Computed values

1. NaNpTiO5 [C2/c]: DFT-r2SCAN volume of the unit cell (32 atoms) 508.5 Å³, volume per atom 15.89 Å³
2. B4 Re1 W1 [#25]: DFT-r2SCAN cell volume (Z = 1) 55.86 Å³
3. Cu2Sb (dicopper antimonide) [#129]: r2SCAN+SOC cell volume V (Z = 2) 96.93 Å³
4. Ga1 Ge1 S3 [#12]: r2SCAN+rVV10 unit cell volume (Z = 4) 434.4 Å³